With r2SCAN meta-GGA, we obtain for As2Cd2O7 in P-1 a unit cell volume of 305.2 Å³ and a number of formula units Z of 2.
With r2SCAN meta-GGA, we obtain for AlGe3Nd3 in Imm2 a unit cell volume of 338.7 Å³ and a number of atoms in the cell of 14.
Calculations on HfZrO4 in Pmmn with DFT (PBE) yield a cell volume of 136.6 Å³ and a number of atoms in the cell of 12.
With HSE03, we obtain for Mn5Mo2 in I4/mmm (remark: doubtful) a volume of the unit cell (14 atoms) of 236.0 Å³.
With r²SCAN+D3(BJ), we obtain for Hf2S2SeTe in Cm a unit cell volume of 607.2 Å³ and a number of formula units Z of 4.
Calculations on Ni2Zn in Immm with HSE06 hybrid DFT (remark: doubtful: a missing or small moment may come from starting with too little spin, or none) yield a unit-cell volume of 68.07 Å³ and a number of formula units Z of 2.
With r2SCAN meta-GGA, we obtain for F3KPd in Pm-3m a volume of the unit cell (Z = 1) of 77.55 Å³ and a volume per atom of 15.51 Å³.
Calculations on PtTe in R-3m with rev-vdW-DF2 yield a conventional cell volume (hexagonal axes) of 288.1 Å³ and a number of formula units Z of 6.
With DFT (PBEsol), we obtain for CoCuRuTa in Pmmm a unit cell volume (4 atoms) of 51.70 Å³.
With PBE+U, we obtain for Fe3O6Te in R-3 a volume of the unit cell (hexagonal axes, 60 atoms) of 724.2 Å³.
Calculations on Hg3MgS2Se2 in R3m with DFT (PBEsol) yield a cell volume V (hexagonal axes) of 504.2 Å³ and a number of formula units Z of 3.
Calculations on HfNi6Si6 in P6/mmm with DFT (PBEsol) yield a unit cell volume (Z = 1) of 155.5 Å³ and a volume per atom of 11.96 Å³.